formula & space group & theory & result \\
\hline
orthorhombic iron(III) oxychloride & Pmmn, No. 59 & PBEsol & unit-cell volume 98.40 Å³; number of formula units Z 2 \\
BaSr2MgO & P4/mmm & MACE-MPA-0 (machine-learned potential) & unit-cell volume 161.3 Å³; number of formula units Z 1; volume per atom 32.27 Å³ \\